DFT results

rhombohedral RbLuSe₂ (space group R3̄m) by r2SCAN+rVV10 -> density 6.02 g/cm³, energy above competing phases -187 meV/atom, cohesive energy 4.68 eV/atom
MnVSe2 (space group R-3m) by r2SCAN -> energy of formation -0.93 eV/atom
tetragonal LuIrSi₃ (space group I4mm), Hᵢ defect by r2SCAN -> binding energy of one added H atom -0.74 eV, volume that one added H atom takes up 4.7 Å³, change of the cell's net moment with one H atom added 0.00 μB
Ba–O in 20 nm of Ga20In16N36 by VASP (PBE+U) -> level above the valence edge 0.5839 eV, barrier to electron capture 0.409 eV, log10 of the internal quantum efficiency at 10 A/cm² 1.91 %